DFT results

Ba2ZnO2BrCl (Cm) | PBEsol | incompressibility: 39 GPa
CuCd2GaS4 (I-4) | PET-OMAD-S (machine-learned potential) | incompressibility: 70 GPa